* NaLiTlBr3 (space group #11): r²SCAN with spin–orbit coupling valence spin splitting 0.00 meV, valence spin splitting coefficient α 0.00 eV Å, conduction spin splitting 0.00 meV, conduction spin splitting coefficient α 0.00 eV Å
* Mn3FeRh2As3 (space group #38): r2SCAN nearest neighbours (Fe–As) 2.36 Å, nearest neighbours (Rh–As) 2.44 Å, nearest neighbours (Mn–As) 2.61 Å
* Ca2MgAs2 (space group Cmc21), As vacancy, site 4a at 0 0.18 0.75: DD-RSH-CAM transition level above valence band (+2/+1) 0.45 eV, transition level below conduction band (+2/+1) 1.64 eV, transition level above valence band (+1/0) 1.89 eV, transition level below conduction band (+1/0) 0.20 eV
* Ni4GeP (space group #62): r2SCAN permittivity at 633 nm (ε1) -1.7, permittivity at 633 nm (ε2) 22
* Ba3ScSn2O9 (space group #164): r²SCAN+D3(BJ)-ATM density of states within about 0.4 eV of the Fermi level 0.615 states/eV per atom
* Ag2CrTi2S6 (space group C2/m): r2SCAN gap slope with pressure -97.3 meV/GPa, theoretical gap slope with log volume 1.99 eV, theoretical least direct gap slope with log volume 2.17 eV, log moment slope with log volume 0.11, hydrostatic bulk modulus 20.4 GPa
* SrRh2B2 (space group #139): r2SCAN mean Bader basin volume (Sr) 18.8 Å³, mean Bader basin volume (Rh) 18.0 Å³, mean Bader basin volume (B) 12.7 Å³
* ordered TaW0.5Mo0.5 (space group #225), neutral W_Mo center, vs. pure elements, 32 atoms/cell: r2SCAN formation energy 0.2 eV
* CaZn3Ge2 (space group #12): r2SCAN plasma frequency 3.03 eV, rms Fermi velocity 5.79 ×10⁵ m/s, resistivity times mean free path 34.0 ×10⁻¹⁶ Ω m², lowest plasma frequency 1.78 eV, highest plasma frequency 3.89 eV, resistivity times mean free path along best axis 22.4 ×10⁻¹⁶ Ω m²
* TaN(11-20) (P-62m) deposited on PbS(100) (Fm-3m): r²SCAN+rVV10 shortest distance across 2.95 Å
* Sc4MgAl3 (space group P4/mmm): r2SCAN shear modulus 47.2 GPa, Young's modulus 117 GPa, Poisson ratio 0.24, density 2.96 g/cm³, hydrostatic bulk modulus 74.4 GPa, universal anisotropy index 4.1
* Sn7Ge4Si (space group P3m1), +2.4% biaxial strain in the (0001) plane: PBEsol theoretical band gap 0.0 eV
* InCr5S8 (space group #1): r2SCAN electron density of states mass 2.5 m_e, effective density of conduction states at 300 K 9.9e+19 per cm³, distance to the next conduction band of its spin 0.19 eV, hole mass 5.9 m_e, hole density of states mass 8.4 m_e, effective density of valence states at 300 K 6.1e+20 per cm³
* La3CoO7 (space group Cmcm): HSE06 theoretical least direct gap 0.47 eV
* Ti3Zn2O (space group #213): r2SCAN theoretical band gap 0.0 eV
* TiWAs2 (space group #26): PBEsol+DMFT largest lasting moment of a d shell in the paramagnet 0.073 μB, largest instantaneous moment of a d shell 1.608 μB, mass enhancement of the quasiparticles 1.072